| compound | functional | minimum atom–atom distance between film and substrate [Å] | interface dipole barrier [eV] |
|---|---|---|---|
| cubic PdCu₃(100)/orthorhombic strontium hafnate (010) interface | r2SCAN+rVV10 | 2.00 | 1.30 |
| I4/mcm Ta2Ni(110) on R3m GeTe(11-20) | r2SCAN+rVV10 | 2.61 | -0.90 |